## Zr2Se3Te in C2/m, +1.5% uniaxial strain along [010]
TASK results
calculated band-gap energy: 0.6 eV